DFT results

| Compound | Symmetry | Case | Method | Remark | Lowest plasmon energy for the most conductive or the average polarisation [eV] |
|---|---|---|---|---|---|
| SrRh6Si4 | P-6m2 | - | r²SCAN, for the best-conducting or the mean polarisation | above a zero of ε1 at 0.52 eV that is too damped to count | 18.41 |
| GeN3Ti4 | P63/mmc | wavelength: 633, thickness: 10 | PBEsol, for the best-conducting or the mean polarisation | above a zero of ε1 at 0.70 eV that is too damped to count | 15.31 |
| N8Sc3TaZr3 | C2/m | - | r²SCAN, for the best-conducting or the mean polarisation | - | 1.78 |